Calculated properties

crystal & symmetry & case & theory & remark & average B–N bond length [Å] & average Ga–N bond length [Å] \\
\hline
B0.625Ga0.375N & P63/mmc & random alloy & r²SCAN+rVV10 & The cell didn't keep the structure that is given, since its atoms moved up to 1.1 Å from their sites, so its values are those of a distorted form & 1.48 & 1.85 \\